GeSi₃O₈ in No. 160 / SevenNet-0 (machine-learned potential) / unit cell volume (hexagonal axes, 36 atoms) 654.7 Å³ / volume per atom 18.19 Å³
Ga₂Al₅N₇ in No. 12 / DFT-r2SCAN / unit cell volume (Z = 2) 240.0 Å³ / volume per atom 8.571 Å³
B2 TiNi in No. 221 / DFT-PBEsol / unit cell volume 26.14 Å³ / number of formula units Z 1
VMo₂O₆ in No. 136 / r2SCAN+U / unit cell volume 197.6 Å³ / number of atoms in the cell 18
Te2S in C2 / MACE-MPA-0+D3(BJ) (machine-learned potential) (remark: doubtful: this method may have relaxed the cell to another structure than the given one) / unit cell volume 153.8 Å³ / number of atoms in the cell 6
V₅Sn in No. 65 / r2SCAN+SOC / unit cell volume (Z = 2) 173.3 Å³
Ca3Hg2Ga in P4/mmm / DFT-HSE06 / unit cell volume 158.9 Å³ / number of atoms in the cell 6
Fr₅InCl₆ in No. 12 / r2SCAN+rVV10 / unit cell volume (24 atoms) 1001 Å³
Mg6TiS8 in Fm-3m / SevenNet-l3i5 (machine-learned potential) / unit cell volume (Z = 4) 1130 Å³ / volume per atom 18.84 Å³
Na₃NpPu₂Te₆ in No. 12 / r2SCAN+rVV10 / unit cell volume (Z = 2) 780.2 Å³
Mg₂Zn₆Se₃STe₄ in No. 42 / DFT-HSE06 / unit cell volume 1689 Å³ / number of formula units Z 4 / volume per atom 26.40 Å³
In₃Al₂AsN₂P₂ in No. 8 / DFT-r2SCAN / unit cell volume (Z = 2) 384.5 Å³
Ga2In3As3Sb2 in Imm2 / PET-MAD-S 1.6 (machine-learned potential) / unit cell volume 571.0 Å³ / number of atoms in the cell 20
Mn₄NbPtC₂ in No. 71 / DFT-PBEsol / unit cell volume 167.1 Å³ / number of formula units Z 2
Ba₂EuWO₆ in No. 148 / DFT-r2SCAN / unit cell volume (hexagonal axes, 30 atoms) 466.8 Å³
Ga4AlSb4As in I-4m2 / DFT-r2SCAN / unit cell volume 554.4 Å³ / number of formula units Z 2
SnGeSi in No. 8 / DFT-PBE / unit cell volume 315.8 Å³ / number of formula units Z 4
In₃BN₄ in No. 215 / vdW-DF3-opt2 / unit cell volume (Z = 1) 100.5 Å³
ZrMg₂Ga in No. 139 / r2SCAN+D3(BJ)-ATM / unit cell volume (Z = 2) 161.6 Å³
FrK₂CrO₄ in No. 121 / DFT-PBEsol / unit cell volume (16 atoms) 317.5 Å³
Li2PdGa in F-43m / DFT-PBEsol / unit cell volume 217.2 Å³ / number of formula units Z 4 / volume per atom 13.57 Å³
Ag₃Bi₄O₁₂ in No. 148 / DFT-r2SCAN / unit cell volume (hexagonal axes, Z = 3) 812.8 Å³ / volume per atom 14.26 Å³
wurtzite ZnS in P63mc / TPSS / unit cell volume 80.18 Å³ / number of formula units Z 2
CrCo3Ir12 in P4/mmm / DFT-r2SCAN / unit cell volume (Z = 1) 217.4 Å³